Simulation summary

RbKZn₂Sb₂ (P3̄m1), T = 300 K
functional: r2SCAN+rVV10
median free path ℓ of the phonons that carry heat: 21 nm
v_median of heat-carrying phonons: 2.1 km s⁻¹
τ_median of heat-conducting phonons: 11 ps

strontium thioindate (Fddd), N-for-S substitution, Wyckoff site 32h, x = 0.01, y = 0.0, z = 0.16
functional: r2SCAN+rVV10 with HSE06 band edges
no. of unpaired e⁻ (charge +2): 1
no. of unpaired e⁻ (charge 0): 1
no. of unpaired e⁻ (charge -1): 0.00

AsF4 (P1), at 6 GPa
functional: MACE-MPA-0+D3(BJ) (machine-learned potential)
mean atomic volume: 12.2 A^3/atom

bismuth iridate (Fd3̄m)
functional: MACE-MPA-0 (machine-learned potential)
mean atomic volume: 12.9 A^3/atom

Mg₄HgS₅ (R3m), Hg_Mg–Mg_Hg double antisite, charge: 0
functional: DFT-r2SCAN
close anti-site pair energy: -0.11 eV

Sc₂Ti₂N₃ (C2/m)
functional: DFT-r2SCAN
Re εr at 633 nm wavelength: 4.8
ε2 at 633 nm: 14

NiPd₃Sb₈ (R3̄)
functional: DFT-r2SCAN
L* (CIELAB colour): 84
colour parameter a*: 1
b* coordinate in CIELAB colour space: -1
CIELAB chroma C*: 1

Cs₂NaInBr₂Cl₄ (I4/mmm)
functional: r2SCAN+D3(BJ)
remark: doubtful
mh* (harmonic average over directions): 1.401 m_e

Tl2TbTmS4 (P2/m)
functional: r2SCAN+rVV10 shifted to the HSE06 gap
remark: 4f levels left out
computed onset–gap separation (E_onset − E_gap): 1.38 eV
direct absorption edge (α = 10 μm⁻¹): 3.72 eV
direct optical absorption coefficient α at λ = 589 nm: 0.00 per μm
maximum theoretical PV efficiency for a 0.5-micrometer-thick absorber (direct absorption only): 1.5 %

LaCo₃O₆ (C2/m), T = 600 K
functional: r2SCAN+U
median phonon group velocity (heat-carrying modes, minimum-κ direction): 2.9 km s⁻¹
median τph (heat carriers, lowest-κ direction): 9.6 ps

SrO₃ (Aea2)
functional: a search for surface states (r2SCAN)
remark: may differ on a face or cut of like energy
computed intrusion of empty surface bands into the bulk gap: 0.00 eV
computed in-gap extent of occupied surface states above the bulk VBM: 0.07 eV
computed total in-gap energy width of surface states: 0.07 eV

YIn–diamond(111) interface
functional: r2SCAN with HSE06 band edges
remark: this method failed its lab check
Schottky barrier height for electrons: 4.31 eV
Schottky barrier height for holes: 0.99 eV

La₂ScAu₃Ga₄ (P4̄m2)
functional: DFT-r2SCAN
second-order elastic constant C11: 132 GPa
second-order elastic constant C12: 64.9 GPa
second-order elastic constant C13: 76.6 GPa
second-order elastic constant C33: 127 GPa
second-order elastic constant C44: 43.4 GPa
second-order elastic constant C66: 35.7 GPa

Sr₃PtO₆ (R3̄)
functional: DFT-r2SCAN
rms vibrational amplitude of strontium along a single axis at T = 0 K: 0.040 Å
rms vibrational amplitude of platinum along a single axis at T = 0 K: 0.027 Å
rms vibrational amplitude of oxygen along a single axis at T = 0 K: 0.059 Å

FeCo₃Zn₄ (P4/mmm), (001) plane strained biaxially by +1.5%
functional: DFT-r2SCAN
a: 2.654 Å
lattice parameter c: 14.06 Å
mass per unit volume: 8.286 g/cc
mean NN distance: 2.563 Å
minimum distance from Zn to its nearest neighbors: 2.552 Å
maximum distance from Zn to its first-shell neighbors: 2.654 Å

LaPt2Al9 (I41/amd)
functional: DFT-r2SCAN
L* (CIELAB colour): 84
colour parameter a*: 0.00
b* coordinate in CIELAB colour space: 1
CIELAB chroma C*: 2